SrPd3Au2 (space group P6/mmm, #191), neutral Sr-on-Au antisite (Sr_Au), supercell of 36 atoms by DFT-HSE06 -> near-Fermi-level density of states (DOS, window half-width ≈ 0.4 eV) 0.279 states/eV per atom
La3Y2LuSb3Bi3 (space group Cm) by optB88-vdW -> near-Fermi-level density of states (DOS, window half-width ≈ 0.4 eV) 0.179 states/eV per atom
YRu2GeP (space group I4mm), neutral Ge vacancy, 25-atom cell by DFT-r2SCAN -> near-Fermi-level density of states (DOS, window half-width ≈ 0.4 eV) 0.538 states/eV per atom
Au3Al (space group I4/mcm) by DFT-r2SCAN -> near-Fermi-level density of states (DOS, window half-width ≈ 0.4 eV) 0.248 states/eV per atom
Ta3Te2 (space group I4/mmm, #139) by DFT (LDA) -> near-Fermi-level density of states (DOS, window half-width ≈ 0.4 eV) 0.553 states/eV per atom
La2RuNi3Si4 (space group P-4m2), Cu substituting for Ru, 1 in 4 by DFT-r2SCAN -> near-Fermi-level density of states (DOS, window half-width ≈ 0.4 eV) 0.490 states/eV per atom
SrPtSn (space group P213, #198) by SG4 -> near-Fermi-level density of states (DOS, window half-width ≈ 0.4 eV) 0.403 states/eV per atom
SrAgI6 (space group P-1, #2) by rev-vdW-DF2 -> near-Fermi-level density of states (DOS, window half-width ≈ 0.4 eV) 0.376 states/eV per atom
CrNbF6 (space group P4/mmm, #123) by DFT (LDA) -> near-Fermi-level density of states (DOS, window half-width ≈ 0.4 eV) 0.455 states/eV per atom, electron spin polarization in an energy window around EF -3.73 %, largest local magnetic moment (spin contribution) 3.069 μ_B
Zr2CuAs4 (space group P-4m2, #115) by DFT (LDA) -> near-Fermi-level density of states (DOS, window half-width ≈ 0.4 eV) 0.266 states/eV per atom
ZrNiGe2 (space group P4/nmm, #129), Hf on the Zr site (Hf_Zr), on 1 of 8 sublattice sites by vdW-DF3-opt1 -> near-Fermi-level density of states (DOS, window half-width ≈ 0.4 eV) 0.645 states/eV per atom
MgCdSc3Ag (space group I4/mmm, #139), biaxial ε∥ = +2%, (110) plane by DFT-r2SCAN -> near-Fermi-level density of states (DOS, window half-width ≈ 0.4 eV) 0.886 states/eV per atom, E_strained − E_unstrained 5.509 meV/atom, half-trace of the in-plane stress tensor (compression negative) 1.937 GPa
ScAu6Zn (space group C2/m, #12), P4/mmm configuration by DFT-HSE06 -> near-Fermi-level density of states (DOS, window half-width ≈ 0.4 eV) 0.364 states/eV per atom
CrAl4 (space group I4/m), no spin by DFT-HSE06 -> near-Fermi-level density of states (DOS, window half-width ≈ 0.4 eV) 0.381 states/eV per atom
Y2Rh3PdGa4 (space group C222, #21), Zr on the Y site (Zr_Y), on 1 of 6 sublattice sites by DFT-r2SCAN -> near-Fermi-level density of states (DOS, window half-width ≈ 0.4 eV) 0.524 states/eV per atom
CuPt-type PdAg, neutral missing Pd atom (v_Pd), supercell of 32 atoms by DFT-HSE06 -> near-Fermi-level density of states (DOS, window half-width ≈ 0.4 eV) 0.303 states/eV per atom
Nb3Ru6AlNi2 (space group Immm, #71), at the lattice parameters of Nb3Ru6Ti2Al by r2SCAN+rVV10 -> near-Fermi-level density of states (DOS, window half-width ≈ 0.4 eV) 1.114 states/eV per atom
Ti3Ta2NbGe4 (space group Amm2) by DFT-PBEsol -> near-Fermi-level density of states (DOS, window half-width ≈ 0.4 eV) 0.407 states/eV per atom, energy relative to the composition-weighted average of Ti3Ta3Ge4 and Ti3Nb3Ge4 in their Amm2 forms -8.668 meV/atom
Cr3Si-type Mo3Al, Fe on the Mo site (Fe_Mo), 16.7% Fe doping by DFT-r2SCAN -> near-Fermi-level density of states (DOS, window half-width ≈ 0.4 eV) 0.611 states/eV per atom
Ba2MgAg7 (space group P-4m2), Ca substituting for Mg, 1 in 4 by DFT (LDA) -> near-Fermi-level density of states (DOS, window half-width ≈ 0.4 eV) 0.393 states/eV per atom
Ti5Ga2N3 (space group R-3m, #166), Hf on the Ti site (Hf_Ti) (site 1 of 3), 6.67% Hf doping by DFT-PBEsol -> near-Fermi-level density of states (DOS, window half-width ≈ 0.4 eV) 0.458 states/eV per atom
PuNi5 (space group P6/mmm, #191) by DFT-PBEsol -> near-Fermi-level density of states (DOS, window half-width ≈ 0.4 eV) 1.898 states/eV per atom, electron spin polarization in an energy window around EF 71.04 %, largest local magnetic moment (spin contribution) 4.461 μ_B
TiNbV (space group P4/nmm, #129), neutral missing vanadium atom (Va_V), supercell of 24 atoms by DFT-r2SCAN -> near-Fermi-level density of states (DOS, window half-width ≈ 0.4 eV) 1.373 states/eV per atom
Ca7Bi3O2 (space group I4/mmm, #139) by vdW-DF-C09 -> near-Fermi-level density of states (DOS, window half-width ≈ 0.4 eV) 0.466 states/eV per atom